Computed values

Ga4GeO4 [I-4], temperature: 300 by Boltzmann equation in r2SCAN → mean lattice thermal conductivity at 300 K by the Boltzmann equation in r2SCAN 17.26 W/(m K), lattice thermal conductivity in r2SCAN at 300 K in the worst direction 17.2 W/(m K), ratio of the best direction's lattice thermal conductivity to the worst's at 300 K by the Boltzmann equation in r2SCAN 1.02, mean width of the phonons, as a share of their frequency, at 300 K by the Boltzmann equation in r2SCAN 0.92 %, share of the lattice thermal conductivity that is tunnelling between modes at 300 K by the Boltzmann equation in r2SCAN 0.68 %
GaTe6Y3 [No. 36], temperature: 300 by Boltzmann equation in r2SCAN → mean lattice thermal conductivity at 300 K by the Boltzmann equation in r2SCAN 1.46 W/(m K), lattice thermal conductivity in its worst direction at 300 K by the Boltzmann equation in r2SCAN 1.24 W/(m K), ratio of the best direction's lattice thermal conductivity to the worst's at 300 K by the Boltzmann equation in r2SCAN 1.29, mean width of the phonons, as a share of their frequency, at 300 K by the Boltzmann equation in r2SCAN 1.74 %, share of the lattice thermal conductivity that is tunnelling between modes at 300 K by the Boltzmann equation in r2SCAN 9.52 %
AsHg2P3 [No. 4], temperature: 300 by Boltzmann equation in r2SCAN+rVV10 → mean lattice thermal conductivity at 300 K by the Boltzmann equation in r2SCAN 1.16 W/(m K), lattice thermal conductivity in its worst direction at 300 K by the Boltzmann equation in r2SCAN 0.90 W/(m K), ratio of the best direction's lattice thermal conductivity to the worst's at 300 K by the Boltzmann equation in r2SCAN 1.59, mean width of the phonons, as a share of their frequency, at 300 K by the Boltzmann equation in r2SCAN 2.35 %, share of the lattice thermal conductivity that is tunnelling between modes at 300 K by the Boltzmann equation in r2SCAN 5.13 %
CuScTe2 [No. 156], temperature: 300 by Boltzmann equation in r2SCAN → mean lattice thermal conductivity at 300 K by the Boltzmann equation in r2SCAN 3.67 W/(m K), lattice thermal conductivity in its worst direction at 300 K by the Boltzmann equation in r2SCAN 3.08 W/(m K), ratio of the best direction's lattice thermal conductivity to the worst's at 300 K by the Boltzmann equation in r2SCAN 1.29, mean width of the phonons, as a share of their frequency, at 300 K by the Boltzmann equation in r2SCAN 2.76 %, share of the lattice thermal conductivity that is tunnelling between modes at 300 K by the Boltzmann equation in r2SCAN 2.72 %
MgSb2 [No. 98], temperature: 300 by Boltzmann equation in r2SCAN+rVV10 → mean lattice thermal conductivity at 300 K by the Boltzmann equation in r2SCAN 3.48 W/(m K), lattice thermal conductivity in its worst direction at 300 K by the Boltzmann equation in r2SCAN 3.10 W/(m K), ratio of the best direction's lattice thermal conductivity to the worst's at 300 K by the Boltzmann equation in r2SCAN 1.37, mean width of the phonons, as a share of their frequency, at 300 K by the Boltzmann equation in r2SCAN 1.10 %, share of the lattice thermal conductivity that is tunnelling between modes at 300 K by the Boltzmann equation in r2SCAN 1.00 %
HfN4Zr2 [No. 12], temperature: 300 by Boltzmann equation in r2SCAN → mean lattice thermal conductivity at 300 K by the Boltzmann equation in r2SCAN 9.31 W/(m K), lattice thermal conductivity in r2SCAN at 300 K in the worst direction 5.96 W/(m K), ratio of the lattice thermal conductivity in r2SCAN at 300 K in the best direction to that in the worst 2.5, mean width of the phonons, as a share of their frequency, in r2SCAN at 300 K 2.0 %, share of the lattice thermal conductivity that is tunnelling between modes at 300 K by the Boltzmann equation in r2SCAN 5.76 %
Hg2KO12Sr2V3 [No. 142], temperature: 300 by Boltzmann equation in r2SCAN → mean lattice thermal conductivity at 300 K by the Boltzmann equation in r2SCAN 1.31 W/(m K), lattice thermal conductivity in its worst direction at 300 K by the Boltzmann equation in r2SCAN 1.06 W/(m K), ratio of the best direction's lattice thermal conductivity to the worst's at 300 K by the Boltzmann equation in r2SCAN 1.35, mean width of the phonons, as a share of their frequency, in r2SCAN at 300 K 4.2 %, share of the lattice thermal conductivity that is tunnelling between modes in r2SCAN at 300 K 48 %
Na3O6SbZn2 [No. 12], temperature: 300 by Boltzmann equation in r2SCAN → mean lattice thermal conductivity at 300 K by the Boltzmann equation in r2SCAN 5.12 W/(m K), lattice thermal conductivity in its worst direction at 300 K by the Boltzmann equation in r2SCAN 4.13 W/(m K), ratio of the best direction's lattice thermal conductivity to the worst's at 300 K by the Boltzmann equation in r2SCAN 1.38, mean width of the phonons, as a share of their frequency, in r2SCAN at 300 K 3.2 %, share of the lattice thermal conductivity that is tunnelling between modes in r2SCAN at 300 K 8.27 %
Ce2Ta3Nb3S12 [R32], temperature: 300 by Boltzmann equation in r2SCAN (remark: without scattering by spins) → mean lattice thermal conductivity at 300 K by the Boltzmann equation in r2SCAN 10.83 W/(m K), lattice thermal conductivity in r2SCAN at 300 K in the worst direction 3.98 W/(m K), ratio of the lattice thermal conductivity in r2SCAN at 300 K in the best direction to that in the worst 3.6
NbReSe4 [No. 51], temperature: 300 by Boltzmann equation in r2SCAN+rVV10 (remark: relaxed again to a volume 9% larger than its try's) → mean lattice thermal conductivity at 300 K by the Boltzmann equation in r2SCAN 24.18 W/(m K), lattice thermal conductivity in r2SCAN with dispersion forces at 300 K in the worst direction 2.44 W/(m K), ratio of the best direction's lattice thermal conductivity to the worst's at 300 K by the Boltzmann equation in r2SCAN 14.78, mean width of the phonons, as a share of their frequency, in r2SCAN with dispersion forces at 300 K 0.3 %, share of the lattice thermal conductivity that is tunnelling between modes at 300 K by the Boltzmann equation in r2SCAN 0.17 %
CdHgMg2S4 [No. 111], temperature: 300 by Boltzmann equation in r2SCAN → mean lattice thermal conductivity at 300 K by the Boltzmann equation in r2SCAN 3.78 W/(m K), lattice thermal conductivity in r2SCAN at 300 K in the worst direction 2.40 W/(m K), ratio of the lattice thermal conductivity in r2SCAN at 300 K in the best direction to that in the worst 1.9, mean width of the phonons, as a share of their frequency, in r2SCAN at 300 K 2.2 %, share of the lattice thermal conductivity that is tunnelling between modes at 300 K by the Boltzmann equation in r2SCAN 3.44 %
CaPtSn2O6 [Cmmm], temperature: 300 by Boltzmann equation in r2SCAN (remark: without scattering by electrons) → mean lattice thermal conductivity at 300 K by the Boltzmann equation in r2SCAN 18.88 W/(m K), lattice thermal conductivity in its worst direction at 300 K by the Boltzmann equation in r2SCAN 15.87 W/(m K), ratio of the best direction's lattice thermal conductivity to the worst's at 300 K by the Boltzmann equation in r2SCAN 1.29